First-principles data

* YCrFeCoC (space group Pmmm): PBEsol (remark: another spin order may be lower) total magnetic moment per formula unit 2.04 μB
* cubic Nb3Re (space group Pm-3n): r2SCAN net magnetic moment per f.u. 0.00 Bohr magnetons
* EuAuSb (space group P63/mmc): r²SCANh magnetic moment 7.0 μB/formula unit
* monoclinic IrTeBr (space group C2/m): r²SCAN+rVV10 magnetic moment 0.00 μB/formula unit